Simulation summary

ScZr2Ru (space group Imm2, No. 44) / r2SCAN / wavelength (dip in reflectance) 390 nm / reflectance (dip in reflectance) 47 %
Sr4Rh (space group Cmce, No. 64) / r2SCAN+rVV10 / volume 43.9 Å³ per atom
Mg2Rh5AlB2 (space group P4/mbm, No. 127), electrons / r2SCAN+SOC (remark: The undoped crystal's own electrons and holes change the coefficient by 10 μV/K or more up to 10²¹ per cm³ at 300 K, up to 10²¹ at 600 K and up to 10²¹ at 900 K, and the second set's often at heavier doping and lower temperature too. Those values, of which some even have their sign reversed, hang on the overlap, and on giving electrons and holes the same relaxation time. r2SCAN can close a real gap) / Seebeck coefficient at 600 K (doping 1e+18 per cm³) 16 μV/K / Seebeck coefficient at 600 K (doping 1e+19 per cm³) 16 μV/K / Seebeck coefficient at 600 K (doping 1e+20 per cm³) 16 μV/K / Seebeck coefficient at 600 K (doping 1e+21 per cm³) 18 μV/K
CuZn2AlTe4 (space group I-42m, No. 121) / HSE06+D3 / net moment 0.00 μB per atom
Ta5Ru4Rh (space group P4/mmm, No. 123) / r2SCAN / wavelength (dip in reflectance) 630 nm / reflectance (dip in reflectance) 52 %
GaN channel with an Al0.7Zr0.3O1.65 dielectric / dielectric-dependent PBE0 (remark: a learned potential made the glass) / calculated insulator gap 6.868 eV
film of Pt(111) on PrAlO3(0001) / r2SCAN+rVV10 / shortest distance across 2.09 Å / interface dipole 1.34 eV
Co4GaS8 (space group F-43m, No. 216) / r2SCAN / site moments (Co) 0.12 μB
Ta4C2AsP (space group P-6m2, No. 187) / r2SCAN / plasma frequency 5.51 eV / rms Fermi velocity 7.36 ×10⁵ m/s / resistivity times mean free path 12.4 ×10⁻¹⁶ Ω m² / lowest plasma frequency 5.31 eV / highest plasma frequency 5.88 eV / resistivity times mean free path along best axis 12.0 ×10⁻¹⁶ Ω m²
BaSrTiO4 (space group P4/nmm, No. 129) / r2SCAN / density 5.53 g/cm³ / energy above competing phases 12 meV/atom / cohesive energy 6.14 eV/atom
BiInTa2O8 (space group P-1, No. 2) / r2SCAN / mean Bader charge (Bi) 2.06 e / mean Bader charge (In) 2.03 e / mean Bader charge (Ta) 3.03 e / mean Bader charge (O) -1.27 e
WNiP (space group P-62m, No. 189) / r2SCAN / resistivity at 300 K 100.0 μΩ cm